DFT results

CrNi12Si3 (P4/mmm) by r²SCAN -> average QTAIM charge of Cr 0.87 e, average QTAIM charge of Ni -0.18 e, average QTAIM charge of Si 0.44 e
TaRh3Al2 (P4/mmm) by r²SCAN -> energy below which phonons contribute half of the electrical resistivity at 77 K 11 meV